Calculated properties

1. tetragonal RhIn2Sn (P42/mnm): r²SCAN+rVV10 cell volume V (Z = 4) 355.2 Å³
2. monoclinic MgZn5STe2Se3 (Pm): HSE06 cell volume (Z = 1) 299.2 Å³
3. orthorhombic GeSi (Iba2): r2SCAN unit cell volume 313.5 Å³, number of atoms in the cell 16
4. Sn9Si7 (Pm): PET-MAD-S 1.6 (machine-learned potential) cell volume V (16 atoms) 451.3 Å³, volume per atom 28.20 Å³
5. cubic Cu3NiAl8 (Pm-3m): r²SCAN+rVV10 unit cell volume 185.2 Å³, number of atoms in the cell 12
6. orthorhombic Hg2STe (Pmmn): LDA unit-cell volume 185.0 Å³, number of atoms in the cell 8
7. tetragonal CuAuIn2Se4 (P-42m): r²SCAN+rVV10 unit cell volume 413.9 Å³, number of atoms in the cell 16, volume per atom 25.87 Å³
8. hexagonal Na2Zn2GeSn (P-6m2): HSE06 cell volume 126.9 Å³, number of formula units Z 1
9. Tl2TaCl6 (P-3m1): r2SCAN volume of the unit cell 244.3 Å³, number of formula units Z 1
10. cubic BaCaAuP (F-43m): SevenNet-l3i5 (machine-learned potential) unit cell volume (16 atoms) 438.9 Å³, volume per atom 27.43 Å³
11. monoclinic GaB5N3Sb3 (C2): PBE+D3(BJ) conventional cell volume (24 atoms) 437.7 Å³
12. tetragonal NbAlC (P4/nmm): PBEsol unit cell volume (6 atoms) 78.28 Å³